Li3PaS4 [P2/c] by r2SCAN → n-type DOS effective mass 19 m0, N$_{c}$ at 300 K 2e+21 cm⁻³, ΔE to next CB 0.00 eV, hole eff. mass 1.5 m0, valence-band density-of-states effective mass 3.6 m0, effective density of states for holes at T = 300 K 1.7e+20 cm⁻³
CoPtO$_{2}$ [R-3m, no. 166] by r2SCAN+U → stiffness coefficient c$_{11}$ 397 GPa, stiffness coefficient c$_{12}$ 158 GPa, stiffness coefficient c$_{13}$ 150 GPa, stiffness coefficient c$_{33}$ 716 GPa, stiffness coefficient c$_{44}$ 84.7 GPa, stiffness coefficient c$_{14}$ -8.4 GPa
La2Rh3Zn [R-3m] by PBEsol → near-Fermi-level density of states (DOS, window half-width ≈ 0.2 eV) 0.507 states/eV per atom, G$_{H}$ 38.97 GPa, polycrystalline Young's modulus (Hill) 106.1 GPa, stiffness matrix element C11 189.2 GPa, stiffness matrix element C12 74.00 GPa, stiffness matrix element C13 102.0 GPa
CaRu$_{4}$B$_{4}$ [P4$_{2}$/n, no. 86] by r2SCAN → shear modulus of elasticity 85.9 GPa, modulus of elasticity in tension 229 GPa, Poisson coefficient 0.33, ρ$_{calc}$ 7.30 g cm⁻³, bulk modulus (K) 223 GPa, universal elastic anisotropy (A$_{U}$) 0.33
Sb2Se3 [C2/m], (20-1) surface, ending in SbSe over Se and Sb, from the bulk band edges by HSE06 → surface electron affinity χ 4.0 eV [experiment: Sb2Se3 (Pnma): surface electron affinity 4.15 eV]
Li$_{2}$ZnCl$_{4}$ [Pnma, no. 62] by r2SCAN → Fröhlich coupling constant α for electrons 3.22, conduction-band polaron binding energy 133 meV, polaronic electron mass 1.1 m0, Fröhlich α (holes) 7.37, effective longitudinal optical phonon frequency 40 meV
Cu2HgSiTe2Se2 [Fmm2] by r2SCAN+rVV10 → hole mass along the a-axis 0.47 m0, m$_{h}$* along c 0.73 m0, effective hole mass parallel to b 1.7 m0
FePd$_{4}$Pt$_{5}$ [Cmmm, no. 65] by r2SCAN → K$_{0}$ 221 GPa
Na6CdCl8 [Fm-3m], interstitial Cl by DD-RSH-CAM → transition level ε(+/0) measured from the VBM 3.05 eV, transition level ε(+/0) measured down from the CBM 5.05 eV, transition level ε(0/−) measured from the VBM 3.99 eV, transition level ε(0/−) measured down from the CBM 4.10 eV
RuRhCoAl (11-20) [P3m1, no. 156], 8.2 Å film by r2SCAN+rVV10 → vacuum work function 4.4 eV
half-Heusler LiMgP (110) by r2SCAN+rVV10 → surface ionization energy 4.8 eV
Y$_{2}$Ni$_{7}$Zn$_{3}$ [P2/m, no. 10] by r2SCAN → ε$_{2}$^inter(3 eV) 10, ε$_{2}$^inter(5 eV) 5.6